Computed values

We ran r2SCAN on GeK2Se4Zn in I-42m, No. 121 and found that its volume of the conventional unit cell (16 atoms) is 422.2 Å³.